First-principles data

## CaHfPb2O6 (calcium hafnium lead oxide) [F-43m, cubic]
r²SCAN+rVV10 results
unit-cell volume (40 atoms): 569.5 Å³
volume per atom: 14.24 Å³

## 2H-SiGe
DFT (r2SCAN) results
volume of the conventional unit cell: 85.56 Å³
number of formula units Z: 2